DFT results

Ba3TiNb4O15 (Pc, No. 7)
functional: r²SCAN
volume of the unit cell (46 atoms): 638.5 Å³
volume per atom: 13.88 Å³

Be2HgZnSeTe3 (Pmm2)
functional: HSE
unit-cell volume: 203.7 Å³
number of formula units Z: 1

GeTiCSn (R3m, No. 160)
functional: DFT-LDA
volume of the conventional unit cell (hexagonal axes): 219.9 Å³
number of atoms in the cell: 12

PdNiGeSi (Pmc21, No. 26)
functional: GGA-PBEsol
unit-cell volume: 110.4 Å³
number of formula units Z: 2

KBa2InTe3 (R3m, No. 160)
functional: r2SCAN+rVV10
volume of the conventional unit cell (hexagonal axes, 21 atoms): 878.6 Å³

Ce5Ho3N8 (R-3m, No. 166)
functional: r²SCAN
cell volume (hexagonal axes, Z = 3): 746.9 Å³
volume per atom: 15.56 Å³

NaBeAs (P-6m2)
functional: mBEEF
volume of the conventional unit cell (3 atoms): 55.81 Å³

NaCaP (F-43m, No. 216)
functional: SCAN
volume of the conventional unit cell (Z = 4): 307.8 Å³

In2AlPAs2 (P3m1, No. 156)
functional: GGA-PBE
volume of the conventional unit cell (6 atoms): 158.0 Å³

ordered LuI0.5Br2.5 (R3m, No. 160)
functional: r²SCAN
unit cell volume (hexagonal axes): 3583 Å³
number of atoms in the cell: 72

RbCuO2 (Cmcm, No. 63)
functional: GGA-PBE
cell volume V (16 atoms): 327.5 Å³

TaRuPd4 (F-43m, No. 216)
functional: r²SCAN
unit cell volume: 373.8 Å³
number of formula units Z: 4

Cs2TiOF4 (Cmcm, No. 63)
functional: r²SCAN
unit cell volume: 669.8 Å³
number of formula units Z: 4

C18H12N2O2Pt (P21/c)
functional: r2SCAN+rVV10
volume of the unit cell: 669.2 Å³
number of atoms in the cell: 70
volume per atom: 9.560 Å³

AgCu2SiS4 (I-42m, No. 121)
functional: r²SCAN
cell volume (16 atoms): 299.1 Å³

ZrPdIn2 (Cmcm, No. 63)
functional: GGA-PBEsol
unit-cell volume (Z = 4): 316.9 Å³
volume per atom: 19.80 Å³

InGaAsSb (R3m)
functional: MACE-MPA-0 (machine-learned potential)
unit cell volume (hexagonal axes): 356.8 Å³
number of formula units Z: 3

TaWCo6 (P4/mmm, No. 123)
functional: r²SCAN
unit cell volume (8 atoms): 91.89 Å³
volume per atom: 11.49 Å³

HfTi2V6Mn3 (Immm, No. 71)
functional: GGA-PBEsol
cell volume V (Z = 2): 318.4 Å³

SrZrSiO5 (C2/c, No. 15)
functional: r2SCAN+rVV10
unit cell volume: 427.5 Å³
number of atoms in the cell: 32
volume per atom: 13.36 Å³

Cs2KAlBi2 (Ibam, No. 72)
functional: r2SCAN+rVV10
unit cell volume: 1011 Å³
number of atoms in the cell: 24

Au8CuSn2 (C2/m, No. 12)
functional: GGA-PBEsol
volume of the conventional unit cell: 401.0 Å³
number of atoms in the cell: 22
volume per atom: 18.23 Å³

In2Al3As2Sb3 (R3m, No. 160)
functional: SevenNet-0 (machine-learned potential)
volume of the conventional unit cell (hexagonal axes): 895.9 Å³
number of formula units Z: 3

C14 Laves phase ThMn2
functional: MACE-MPA-0 (machine-learned potential)
unit-cell volume (Z = 4): 207.0 Å³
volume per atom: 17.25 Å³

cadmium(II) oxide (CdO) (F-43m, No. 216)
functional: SevenNet-l3i5 (machine-learned potential)
cell volume (8 atoms): 137.1 Å³

LiGaB2O5 (P-1, No. 2)
functional: r²SCAN
unit-cell volume (36 atoms): 326.5 Å³

palladium (Pd) (Fm-3m, No. 225)
functional: SevenNet-0 (machine-learned potential)
cell volume V (4 atoms): 61.88 Å³

IrCu2Al (I4/mmm)
functional: r2SCAN+rVV10
cell volume V (Z = 2): 101.3 Å³
volume per atom: 12.66 Å³

Si4Se7S (P3m1)
functional: DFT-LDA
unit-cell volume (12 atoms): 243.4 Å³

Sr2CuN2 (I4/mmm, No. 139)
functional: r2SCAN+rVV10
unit cell volume (Z = 2): 180.4 Å³

CuZn2AlS4 (I-42m, No. 121)
functional: r2SCAN+rVV10
volume of the unit cell: 300.3 Å³
number of atoms in the cell: 16
volume per atom: 18.77 Å³

GaAlSb2 (P3m1, No. 156)
functional: GGA-PBE
unit cell volume: 120.5 Å³
number of formula units Z: 1
volume per atom: 30.13 Å³